First-principles data

Q: What does r²SCAN give for K$_6$InTe$_4$Cl [P6$_3$mc]?
A: The refractive indices for light polarised (across c) is 1.977 and the refractive indices for light polarised (along c) is 1.999.

Task: estimate the r²SCAN result for DyAuGe (dysprosium gold germanide) [P6$_3$mc].
Answer: interband ε2 (3 eV) 12 and interband ε2 (5 eV) 9.4

Q: What does r²SCAN give for LaAlZrO5 [C2]?
A: The density is 6.08 g/cm³ and the energy above competing phases is 68 meV/atom.

Task: estimate the r2SCAN+U result for Ni$_3$VO$_4$(AsO$_4$) [C2/m].
Answer: net magnetic moment 0.00 μB/atom

Task: estimate the r²SCAN result for La4N3F [Cmmm].
Answer: wavelength (dip in reflectance) 600 nm and reflectance (dip in reflectance) 9 %

Task: estimate the HSE06 result for LaCdSbO [P4/nmm].
Answer: computed band gap 1.33 eV

Task: estimate the r²SCAN result for the 197Au Mössbauer spectrum of Y2IrAu [Fm-3m].
Answer: quadrupole splitting (Au) 0.00 mm/s

Task: estimate the r2SCAN+rVV10 result for RuS$_2$(100) [Pa-3] on top of Cu$_3$TaSe$_4$(100) [P-43m].
Answer: shortest distance across 2.27 Å

Q: What does r²SCAN give for intermetallic NiPtGa$_4$ [P4/mmm]?
A: The plasma frequency is 7.42 eV, the rms Fermi velocity is 9.61 ×10⁵ m/s, the resistivity times mean free path is 8.85 ×10⁻¹⁶ Ω m², the lowest plasma frequency is 7.00 eV, the highest plasma frequency is 7.62 eV and the resistivity times mean free path along best axis is 8.34 ×10⁻¹⁶ Ω m².

Task: estimate the mBEEF result for intermetallic Au$_6$LiAg [Cmmm].
Answer: formation energy -0.25 eV/atom

Q: What does r²SCAN give for intermetallic Ca$_2$NiZn [Amm2]?
A: The mean Bader charge (Ca) is 1.29 e, the mean Bader charge (Ni) is -1.47 e and the mean Bader charge (Zn) is -1.11 e.

Task: estimate the HSE06 result for S substituting for O in non-crystalline hafnium-oxygen (33.3 at.% Hf and 66.7 at.% O) (remark: this method failed its lab check; a learned potential made the glass).
Answer: standard deviation over sites of the transition level above valence band (+1/0) 0.38 eV and standard deviation over sites of the transition level above valence band (0/-1) 0.23 eV